DFT results

formula, symmetry, method, result
rhombohedral LaPdO₃, R3̄c, DFT-r2SCAN, density 7.58 g/cm³
triclinic MnIn₁₄GeTe₈Se₁₆, P1, r²SCAN+rVV10, formation energy -0.55 eV per atom
rhombohedral Ni₆Au₂NS, R3̄m, DFT-r2SCAN, mean Bader basin volume (Ni) 10.3 Å³; mean Bader basin volume (Au) 19.9 Å³; mean Bader basin volume (N) 7.6 Å³; mean Bader basin volume (S) 12.9 Å³
CaAg2SnSe4, Imma, DFT-r2SCAN, formation energy -0.71 eV per atom